SrMg₄Sc (space group F-43m) (uniaxial strain ∥ [110]: +1.6%) was studied in r²SCAN+D3(BJ), where its electronic density of states near the Fermi level (within about 0.2 eV) equals 0.733 states/eV per atom, its elastic strain energy equals 1.275 meV atom⁻¹ and its longitudinal stress in uniaxial tension (+) or compression (−) equals 0.941 GPa.
Within r2SCAN, Sc2TaGe2 (space group P4/mbm) is found to have a plasma frequency ω_p of 2.06 eV, a √⟨v_F²⟩ of 2.99 ×10⁵ m/s, a resistivity–mean free path product (ρλ) of 37.7 ×10⁻¹⁶ Ω m², a plasma frequency along the direction where it is lowest of 0.91 eV, a maximum plasma frequency of 2.44 eV and a ρλ product along the best axis of 27.7 ×10⁻¹⁶ Ω m².